DFT results

formula; space group; method; result
In₆PAs₃Sb₂; P3m1; GGA-PBE; "volume of the unit cell 301.2 Å³; number of formula units Z 1"
HgNpP₂O₈; C2/m; r2SCAN+U; unit cell volume (Z = 2) 376.1 Å³
HgFeZr₂; P4/mmm; PET-OMat-S (machine-learned potential); "unit cell volume 76.53 Å³; number of formula units Z 1"
cubic scandium nitride; -; GGA-PBEsol; "unit-cell volume 89.47 Å³; number of formula units Z 4"